Simulation summary

At the HISS level, Pb2BiSbSe5 in #8 (on the lattice of Sn2BiSbSe5) shows a calculated smallest direct gap of 1.025 eV. According to r2SCAN+rVV10, Mg3In2Se6 in #146 has a bulk modulus of 35 GPa. According to r2SCAN with HSE06 band edges, crystalline TaC/ZrO2, with 4.5 O/nm² at the interface (remark: a learned potential made the glass; doubtful) has a hole barrier of 2.772 eV. According to r2SCAN meta-GGA, a (11-1)-oriented surface of Cd2Si2AsP3 in #5 (top layer P, then CdSi, from the bulk band edges) has a surface electron affinity of 3.89 eV. At the r2SCAN+U level, CoFe2F8 in #121 shows a Neel temperature of 209 K, a mean field temperature of 302 K, a Curie Weiss temperature of -333 K, a magnon bandwidth of 39 meV, a fastest magnon speed of 13 km/s and a slowest magnon speed of 9.2 km/s. At the r2SCAN+rVV10 shifted to the HSE06 gap level, (H3O)UVO6 in #14 shows a refractive index at long wavelengths of 1.97, an electronic permittivity of 3.90, a refractive index at 589 nm of 2.03, a birefringence at long wavelengths of 0.094, a birefringence at 589 nm of 0.074 and a Abbe number of 22. At the r2SCAN meta-GGA level, Ti2Co5SiB2 in #127 shows a magnetisation of 0.34 T and a spin polarisation at Fermi level of 99 %. In experiments on ZnIn2Se4 (I-4), the band gap is 1.82 eV (defect chalcopyrite, 298 K). At the r2SCAN+rVV10 level, defect chalcopyrite zinc indium selenide shows a calculated band gap of 1.47 eV. According to r2SCAN+U, ZnNiF6 in #148 (at 600 K) has a cubic forces at classical thermal displacements percent of harmonic of 24, a four phonon percent of heat carrying phonons scattering of 17 and a tunnelling percent of conductivity of 14. At the r2SCAN+U level, W4PoO15 in P-1 (remark: with spin-orbit coupling) shows an energy above competing phases of 92 meV/atom. At the r2SCAN meta-GGA level, YSc3Hf2N6 in #12 shows a field gradient Vzz (Y) of -2.61 ×10²¹ V/m², a field gradient's asymmetry (Y) of 0.32, a field gradient Vzz (Hf) of -3.31 ×10²¹ V/m², a field gradient's asymmetry (Hf) of 0.32, a quadrupole coupling size (Hf) of 269 MHz and a highest NQR line (Hf) of 57.1 MHz. At the r2SCAN+D3(BJ) level, AgTaI6 in #12 (on the lattice of NaTaI6) shows a calculated smallest direct gap of 0.442 eV. According to HSE06 hybrid DFT, N_i in Al11O15N in #1 (remark: further charges may be stable) has a transition level above valence band (0/-1) of 3.36 eV and a transition level below conduction band (0/-1) of 2.59 eV. At the r2SCAN meta-GGA level, pyrite-type copper diselenide shows a shear modulus of 29.1 GPa, a Young's modulus of 77.0 GPa, a Poisson ratio of 0.32, a density of 6.38 g/cm³, a hydrostatic bulk modulus of 72.4 GPa and a universal anisotropy index of 0.37. At the r2SCAN meta-GGA level, La2RhP in #38 shows a mean Bader charge (La) of 1.43 e, a mean Bader charge (Rh) of -1.30 e and a mean Bader charge (P) of -1.57 e. According to r2SCAN+rVV10, a (12-30)-oriented surface of Th7Te12 in #174 has a surface energy of 0.77 J/m2. At the HSE06 hybrid DFT level, Na4NiIn3O8 in #166 shows a sizes of the largest moments within atomic spheres (Ni) of 1.35 μB. According to r2SCAN meta-GGA, LiNb8O10 in #141 has an interband ε2 (0.5 eV) of 23, an interband ε2 (0.75 eV) of 25, an interband ε2 (1 eV) of 10, an interband ε2 (1.25 eV) of 6.4, an interband ε2 (1.5 eV) of 5.2 and an interband ε2 (2 eV) of 5.0. According to r2SCAN+rVV10, SrZnSbBr in R-3m has an energy above hull of 28 meV/atom, a cohesive energy of 3.23 eV/atom, a density of 4.89 g/cm³ and a formation energy with spin-orbit coupling of -1.250 eV/atom. According to r2SCAN meta-GGA, V3Co3Ga2 in #224 has a plasma frequency of 2.87 eV, a rms Fermi velocity of 2.69 ×10⁵ m/s, a resistivity times mean free path of 17.6 ×10⁻¹⁶ Ω m² and a spin polarisation of current of 34 %. At the HSE06 hybrid DFT level, V_O in PtO2N2 in #166 shows a transition level above valence band (0/-1) of 2.12 eV, a transition level below conduction band (0/-1) of 1.23 eV, a transition level above valence band (-1/-2) of 3.19 eV and a transition level below conduction band (-1/-2) of 0.16 eV. At the r2SCAN+D3 level, LuCoC2 in #38 shows a spin moment of Co of 0.00 μB. According to r2SCAN+U, CdInNpCl6 in #163 has a sizes of spin moments (with spin-orbit coupling, Np) of 3.58 μB and a net spin moment (with spin-orbit coupling) of 3.88 μB per formula unit. According to r2SCAN meta-GGA, Cr 2p core-level photoemission in Cr23C6 in #225 (reference: chromium, in space group 229) has a binding energy from the Fermi level of 573.69 eV, a binding energy shift of -0.57 eV, an initial state part of the shift of -0.52 eV and a screening part of the shift of -0.05 eV. According to r2SCAN shifted to the HSE06 gap, Y3InO6 in R-3 has a refractive index at long wavelengths of 1.90, an electronic permittivity of 3.60, a refractive index at 589 nm of 1.93, a birefringence at long wavelengths of 0.006, a birefringence at 589 nm of 0.006 and a Abbe number of 43. According to HSE06 hybrid DFT, AlB3N4 in #115 (+3% uniaxial strain along [110]) has a calculated band gap of 4.61 eV. At the r2SCAN meta-GGA level, CdNpTiO6 in #163 shows a volume of 13.0 Å³/atom. At the r2SCAN meta-GGA level, BaNd2O4 in Pnma shows a highest phonon frequency of 569 cm-1, a highest longitudinal phonon frequency at gamma of 569 cm-1, a mean phonon frequency of 245 cm-1, a Debye temperature of the mean phonon frequency of 470 K, a widest phonon gap of 40 cm-1 and a zero point energy of 45.6 meV/atom. According to r2SCAN meta-GGA, Ba3Zr2O7 in #139 (at 300 K) has a lattice thermal conductivity within one 100 nm grain (a) of 3.2 W/(m K), a lattice thermal conductivity within one 100 nm grain (b) of 3.2 W/(m K) and a lattice thermal conductivity within one 100 nm grain (c) of 1.5 W/(m K). At the r2SCAN meta-GGA level, PdPtGeSi in Pmc21 shows a volume of 15.7 Å³/atom. According to r2SCAN meta-GGA, Ca3Zn4Al7 in #12 has a shear modulus of 46.1 GPa, a Young's modulus of 112 GPa, a Poisson ratio of 0.22, a density of 3.55 g/cm³, a hydrostatic bulk modulus of 65.4 GPa and a universal anisotropy index of 0.15. According to r2SCAN meta-GGA, Na2UF8 in #139 has a strongest infrared line of 452 cm-1, a strongest infrared line's intensity of 955 km/mol, a total infrared intensity of 2273 km/mol and a highest polar longitudinal frequency of 551 cm-1.